First-principles data

FeIn2S4 (I-42m), at 600 K by r2SCAN+rVV10 → lattice thermal conductivity κ_L of an individual 100 nm crystallite along the a axis 2.4 W/m·K, lattice thermal conductivity along the b axis within a single 100 nm grain 2.4 W/m·K, κ_L along c in a single 100 nm grain 2.1 W/m·K
HfZr2Sb3 (Cmcm) by r²SCAN → total magnetic moment per atom 0.03 μ_B/atom
Fr2NaPuI6 (Fm-3m) by r2SCAN+U → VBM offset between the two spin channels 0.25 eV, conduction band edge splitting ΔE_c between spin channels 1.76 eV
amorphous Sn62Ge16In11Zn11 oxide by r2SCAN+rVV10 (remark: a learned potential made the glass) → density 6.175 g/cc, Young's modulus E 114.544 GPa, average cation coordination number 5.488, bond length averaged over all bonds 2.035 angstrom, ΔE_f -1.734 eV per atom
ZrS2 monolayer in contact with TiSe2 by r2SCAN+rVV10 → unrelaxed interfacial cleavage energy 0.246 J/m^2, out-of-plane spacing between the 2D layer and the electrode 3.32 angstrom, work function Φ of the contact 5.51 eV, vacuum level with the sheet relative to that without it 0.0246 eV
cubic Sc3InN (111) deposited on rhombohedral MoS2 (0001) by r2SCAN+rVV10 with HSE06 band edges (remark: this method failed a lab check: a barrier's change between two metals on one substrate) → Schottky barrier height for electrons 0.56 eV, Schottky barrier height for holes 0.85 eV
MgFe3(P2O7)2 (P21/c) by r2SCAN+U → total magnetic moment per atom 0.18 μ_B/atom
amorphous In-Zn-Al-O (cation ratio In:Zn:Al = 55:35:10) by r2SCAN+rVV10 (remark: a learned potential made the glass) → harmonic vibrational heat capacity per unit mass at 500 K 0.479 kJ/(kg K), harmonic vibrational heat capacity per unit mass at 600 K 0.493 kJ/(kg K)
NaLiScF5 (C2/c) by r²SCAN → electronic band gap at the r2SCAN level without SOC 7.46 eV
PdNbI6 (C2/m) by r2SCAN+rVV10 shifted to the HSE06 gap → calculated absorption onset relative to the band gap 0.05 eV, direct absorption edge (α = 10 μm⁻¹) 1.97 eV, optical absorption coefficient for vertical transitions at a wavelength of 589 nm 15 per μm, ideal PCE at 0.5 μm absorber thickness (direct transitions only) 30.5 %
Sc3Ru3SiSb2 (P-62m) by r²SCAN → abs(C_Q) for Ru 26.5 MHz, highest Ru NQR frequency 7.64 MHz, V_zz(Si) -1.28 ×10²¹ V/m², (V_xx − V_yy)/V_zz at the Si site 0.00, V_zz(Sb) -9.13 ×10²¹ V/m², (V_xx − V_yy)/V_zz at the Sb site 0.00
Y4SnTe4 (C2/m) by HSE06 + SOC → undoped electrical conductivity over relaxation time at room temperature 15 ×10¹⁸ per Ω m s, undoped electrical conductivity over relaxation time at 600 K 17 ×10¹⁸ per Ω m s, undoped electrical conductivity over relaxation time at 900 K 21 ×10¹⁸ per Ω m s
KRbI2O6 (Pm) by MACE-MPA-0 (machine-learned potential) → maximum phonon frequency at Γ (simulation cell) 765.1 cm^-1
CaLaCo2Si4 (Amm2) by PET-OMat-S (machine-learned potential) → average volume per atom 17.5 A^3/atom
V4MnMo3 (Im-3m) by GGA-PBEsol → ΔH_f -0.14 eV per atom
cubic SrHg (100) deposited on tetragonal Pr2O2Te (102) by r2SCAN+rVV10 with HSE06 band edges (remark: this method failed a lab check: a barrier's change between two metals on one substrate; 4f levels left out) → Schottky barrier height for electrons 1.04 eV, Schottky barrier height for holes 1.21 eV